Calculations on RaMn₂As₂ (space group I4/mmm, tetragonal) with r²SCAN yield a computed band-gap energy of 0.8 eV.
With optB86b-vdW, we obtain for SnGeZrF₈ (space group Cm, monoclinic) a computed band-gap energy of 4.2 eV.
With r²SCAN, we obtain for CaLaPdGa (space group Amm2, orthorhombic) a computed band-gap energy of 0.0 eV.
Calculations on γ-indium(III) selenide with DD-r²SCANH with spin-orbit coupling yield a computed band-gap energy of 2.3 eV. In the lab, In2Se3 (P61) shows a band gap of 1.81 eV (γ).
With DD-r²SCANH, we obtain for Zn₄SSeTe₂ (space group P3m1, trigonal) a computed band-gap energy of 1.7 eV.
Calculations on NaGaTe₂ (space group I4/mcm, tetragonal) with r²SCAN+rVV10 yield a computed band-gap energy of 0.5 eV.
With HSE, we obtain for GaAlN2 (space group P4/nmm) (+1.6% biaxial strain in the (001) plane) a computed band-gap energy of 3.1 eV.
Calculations on PbCuCoF₆ (space group C2/c, monoclinic) with HSE yield a computed band-gap energy of 3.4 eV.
Calculations on LaRhSn₃(100) surface (space group I4mm, tetragonal) (9.5 Å film) with HSE yield a computed band-gap energy of 0.0 eV.
Calculations on magnesium zirconate (MgZrO₃) (space group P4mm, tetragonal) (on the lattice of MgTiO3) with r²SCAN yield a computed band-gap energy of 2.6 eV.
With HSE, we obtain for C₂₁H₁₅ClO₂S (space group P1̄, triclinic) a computed band-gap energy of 3.2 eV.
Calculations on ScCuAl₂ (space group C2/m, monoclinic) with HSE yield a computed band-gap energy of 0.0 eV.
With r²SCAN, we obtain for ruarsite (RuAsS) (space group P2₁/c, monoclinic) a computed band-gap energy of 1.0 eV. When it is measured, the optical gap is 1.2 eV (arsenopyrite type, 298 K, approximate, diffuse reflectance).
With HISS, we obtain for gadolinia (Gd₂O₃) (space group Ia3̄, cubic) (on the r2SCAN structure) a computed band-gap energy of 5.9 eV. In the lab, Gd2O3 (Ia-3) shows a band gap of 5.3 eV (approximate).
With HSE, we obtain for KMnVBr₆ (space group C2/c, monoclinic) a computed band-gap energy of 2.2 eV.
Calculations on Mg₂Pd₂Sn (space group P4/mbm, tetragonal) with HSE yield a computed band-gap energy of 0.0 eV.